- Ru3LiSi2 (P4/mmm): PBEsol E_form -0.4 eV/atom
- VMo2CrO6 (R3): r2SCAN E_form -2.0 eV/atom
- cubic Rb2SnBr6: HSE06+D3 E_form -1.4 eV/atom
- Zr5Sn3O (P63/mcm): r2SCAN E_form -1.1 eV/atom
- LuPb2 (P6/mmm): r2SCAN E_form -0.1 eV/atom
- KLiOsBr6 (P-31c): r2SCAN+rVV10 E_form -0.9 eV/atom
- A15 W3Si (Pm-3n): MACE-MPA-0 (machine-learned potential) E_form -0.1 eV/atom
- La4RuAu (C2/c): PBEsol E_form -0.4 eV/atom
- Zr2Te3S3 (Pm): r2SCAN+rVV10 E_form -1.0 eV/atom
- Y6Ru2Al (Immm): r2SCAN E_form -0.3 eV/atom
- Ni2GaSnAl (P21/m): r2SCAN E_form -0.4 eV/atom
- AgCuCo2O4 (P-6m2): HSE06 E_form -1.0 eV/atom
- InTl2 (I4/mmm): vdW-DF-cx E_form 0.0 eV/atom
- orthorhombic PdSe2 (Pbca): r2SCAN+D4 E_form -0.3 eV/atom
- Ge5TeSe4 (C2/m): r2SCAN+rVV10 E_form -0.1 eV/atom
- Ti4PbSb (P-6m2): optB88-vdW (remark: doubtful: it includes the strain energy of another functional's geometry) E_form -0.2 eV/atom
- La3IrGa3 (C2/m): r2SCAN E_form -0.7 eV/atom
- SnWSe5 (P1): r2SCAN+rVV10 E_form -0.3 eV/atom
- Zr2O (P-31m): r2SCAN E_form -2.0 eV/atom
- Sn2Nb2O7 (C2/m): LAK (remark: doubtful: it includes the strain energy of another functional's geometry) E_form -2.4 eV/atom
- Pd8Au2Ge (C2/m): r2SCAN E_form -0.2 eV/atom
- Ca2Mg5Si8O22(OH)2 (C2/m): B3LYP E_form -3.0 eV/atom; vs measured: formation enthalpy = -2951.5 kcal/mol (tremolite)
- HfNb3Se2 (P21/m): r2SCAN+rVV10 E_form -0.7 eV/atom
- PbCd2SnTe4 (Pmmm): LAK (remark: doubtful: it includes the strain energy of another functional's geometry) E_form -0.3 eV/atom
- Y7Sn3C2 (I4/mmm): r2SCAN E_form -0.8 eV/atom
- Sn8Bi (I4/mmm): r2SCAN E_form 0.2 eV/atom
- Ba3Pd7In2 (R-3m): r2SCAN E_form -0.6 eV/atom
- MgSc2Ru (P4/mmm): SCAN E_form -0.5 eV/atom
- Ba3P2O2Se6 (P-3m1): vdW-DF-C09 E_form -1.6 eV/atom
- Sr2YZrAs4 (P2/m): r2SCAN+rVV10 E_form -1.4 eV/atom
- CuAg3Zn2Zr2Se8 (C2): PBEsol E_form -0.6 eV/atom
- La2Zn7Ga (P-4m2): r2SCAN E_form -0.4 eV/atom